Calculated properties

Formula  Space group  Functional  Remark  Result
Sr4BaS5  I4/mmm  WC  -  cell volume V 560.3 Å³; number of atoms in the cell 20; volume per atom 28.01 Å³
AcIrSi  I41md, no. 109  DFT-r2SCAN  -  cell volume V 278.3 Å³; number of formula units Z 4; volume per atom 23.19 Å³
HgZn2Te3  Cmc21, no. 36  r²SCAN+rVV10  -  cell volume V (Z = 4) 724.1 Å³
KCdLuH6  P3m1, no. 156  SevenNet-0 (machine-learned potential)  doubtful: it relaxed to a cell whose proportions differ from the given one's by over 8%  cell volume V (Z = 1) 109.8 Å³